Simulation summary

According to r2SCAN, Ca3W2N6 [I4/mmm] (-2.4% biaxial strain in the (001) plane) has a strain perpendicular to the (001) plane of 2.007 %.
According to r2SCAN, tetragonal YC2 [I4/mmm] (-1% biaxial strain in the (001) plane) has a strain perpendicular to the (001) plane of 0.115 %.